DFT results

La2Mo2Te5 (Pmma) by r2SCAN+rVV10 → unit cell volume (72 atoms) 2028 Å³, volume per atom 28.16 Å³
B4Fe2Mo (Immm) by PBEsol → unit cell volume (14 atoms) 113.9 Å³